compound & case & functional & remark & result \\
\hline
film of TiSi2(010) [Cmcm] on cubic InP(110) & - & r2SCAN+rVV10 with HSE06 band edges & this method failed a lab check: a barrier's change between two metals on one substrate & electron barrier 0.45 eV; hole barrier 0.94 eV \\
single-layer MoSSe (S side down) in contact with CoSi2(111) & - & r2SCAN+rVV10 with HSE06 band edges & this method failed a lab check: a barrier's change between two contacts, against spectra & electron barrier 0.758 eV; hole barrier 1.19 eV \\
Rh/AlAs(110) interface & - & r2SCAN with HSE06 band edges & this method failed a lab check: a barrier's change between two contacts on one III–V crystal; this method failed a lab check: a barrier's change between two nitrides or other such compounds on Si or Ge & electron barrier 0.922 eV; hole barrier 1.07 eV \\
Ge with an a-Hf0.8P0.2O2.1 overlayer & - & r2SCAN with hybrid band edges & a learned potential made the glass; this method failed its lab check & electron barrier 3.07 eV; hole barrier 3.269 eV \\
GaN with an a-Zr0.7Sr0.3O1.24N0.31 overlayer & - & r2SCAN with hybrid band edges & a learned potential made the glass; this method failed a lab check: barrier for electrons & electron barrier 1.458 eV \\
PdBi2/AlGaN2(10-10) interface & - & r2SCAN with HSE06 band edges & this method failed its lab check & electron barrier 1.94 eV; hole barrier 2.24 eV \\
Fm-3m Co(100) on I4/mmm SnF4(001) & - & r2SCAN+rVV10 with HSE06 band edges & this method failed a lab check: a barrier's change between two metals on one substrate & electron barrier 0.0246 eV; hole barrier 5.52 eV \\
chlorine interstitial at the NiSi(101)/Si(111) interface & 1.95×10¹⁴ per cm² & HSE & another sort of site lies lower; a lone dopant may differ; an idealized interface; the same calculation in r2SCAN failed its lab check & electron barrier 0.79 eV; hole barrier 0.37 eV \\
film of L12 ThRh3(110) on monoclinic HgCdO2(11-1) & - & r2SCAN+rVV10 with HSE06 band edges & this method failed a lab check: a barrier's change between two metals on one substrate & electron barrier -0.19 eV; hole barrier 2.04 eV \\
P-3m1 Ti2O(0001) on P42/nmc Zn3P2(101) & - & r2SCAN+rVV10 with HSE06 band edges & this method failed a lab check: a barrier's change between two metals on one substrate & electron barrier 0.68 eV; hole barrier 0.49 eV \\
R-3m Sb(0001) on Fm-3m GeTe(111) & - & r2SCAN+rVV10 with HSE06 band edges & this method failed a lab check: a barrier's change between two metals on one substrate & electron barrier 0.13 eV; hole barrier 0.15 eV \\
film of ζ-Fe2N-type W2C(101) on cubic BAs(111)A, fit 3 & - & r2SCAN+rVV10 with HSE06 band edges & this method failed a lab check: a barrier's change between two metals on one substrate & electron barrier 1.23 eV; hole barrier 0.521 eV \\
single-layer WSe2 with an a-In2O3 overlayer & - & r2SCAN with hybrid band edges & a learned potential made the glass; this method failed its lab check & electron barrier -1.745 eV; hole barrier 2.335 eV \\
Cu(001)/GeO2(110) (rutile type) & - & r2SCAN+rVV10 with HSE06 band edges & - & electron barrier 1.16 eV \\
film of hexagonal close-packed Lu(10-10) on orthorhombic Y3GaO6(110) & - & r2SCAN+rVV10 with HSE06 band edges & this method failed a lab check: a barrier's change between two metals on one substrate & electron barrier 1.02 eV; hole barrier 4.42 eV \\
Fm-3m Rh(111) on R-3m Ba3P2O8(0001), fit 2 & - & r2SCAN+rVV10 with HSE06 band edges & this method failed a lab check: a barrier's change between two metals on one substrate & electron barrier 5.29 eV; hole barrier 1.77 eV \\
Hf3Rh5/O-terminated diamond(111) interface & - & r2SCAN with HSE06 band edges & this method failed its lab check & electron barrier 4.05 eV; hole barrier 1.24 eV \\
film of orthorhombic TiSi(210) on cubic BeS(110) & - & r2SCAN+rVV10 with HSE06 band edges & this method failed a lab check: a barrier's change between two metals on one substrate & electron barrier 1.68 eV; hole barrier 2.40 eV \\
R-3m SrSn2As2(0001) on R-3m BaGeF6(11-20) & - & r2SCAN+rVV10 with HSE06 band edges & this method failed a lab check: a barrier's change between two metals on one substrate & electron barrier 1.55 eV; hole barrier 7.01 eV \\
P63/mmc NiSb(10-11) on F-43m InP(100) & - & r2SCAN+rVV10 with HSE06 band edges & this method failed a lab check: a barrier's change between two metals on one substrate & electron barrier 0.654 eV; hole barrier 0.728 eV \\
Li/BP(110) interface & - & r2SCAN with HSE06 band edges & this method failed a lab check: a barrier's change between two contacts on one III–V crystal; this method failed a lab check: a barrier's change between two nitrides or other such compounds on Si or Ge & electron barrier 1.15 eV; hole barrier 0.79 eV \\
Pb(111)/rutile-structured MgF2(100) & - & r2SCAN+rVV10 with HSE06 band edges & - & electron barrier 1.83 eV \\
I41/amd Mo2N(001) on F-43m NbFeSb(100) & - & r2SCAN+rVV10 with HSE06 band edges & this method failed a lab check: a barrier's change between two metals on one substrate & electron barrier 0.535 eV; hole barrier 0.721 eV \\
film of α-Tl(0001) on rhombohedral LaSb5O12(10-11) & - & r2SCAN+rVV10 with HSE06 band edges & this method failed a lab check: a barrier's change between two metals on one substrate & electron barrier 1.22 eV; hole barrier 3.49 eV \\
film of hexagonal Sc5Ge3(10-10) on cubic Co3O4(110) & - & r2SCAN+rVV10 with HSE06 band edges & this method failed a lab check: a barrier's change between two metals on one substrate & electron barrier 1.37 eV; hole barrier 1.83 eV \\
LaS on 6H-SiC(0001) & - & r2SCAN with HSE06 band edges & this method failed its lab check & electron barrier 0.70 eV; hole barrier 2.21 eV \\
film of hexagonal close-packed Os(10-11) on orthorhombic AlInN2(010) [wurtzite (10-10)] & - & r2SCAN+rVV10 with HSE06 band edges & this method failed a lab check: a barrier's change between two metals on one substrate & electron barrier 0.58 eV; hole barrier 1.94 eV \\
Pd(001)/Sn-terminated orthorhombic perovskite-structured SrSnO3(010) & - & r2SCAN+rVV10 with HSE06 band edges & - & electron barrier 1.40 eV \\
4H-SiC with an a-Ca0.6Si0.4O1.2N0.13 overlayer & - & r2SCAN with hybrid band edges & a learned potential made the glass; this method failed a lab check: barrier for electrons & electron barrier 0.475 eV \\
Mo3Si on F-terminated diamond(111) & - & r2SCAN with HSE06 band edges & this method failed its lab check & electron barrier 0.93 eV; hole barrier 4.36 eV \\
MoIr3/SiGe(110) interface & - & r2SCAN with HSE06 band edges & this method failed its lab check & electron barrier 0.55 eV; hole barrier 0.49 eV \\
Pt(111)/rock salt-structured BaO(110) & - & r2SCAN+rVV10 with HSE06 band edges & - & electron barrier 1.45 eV \\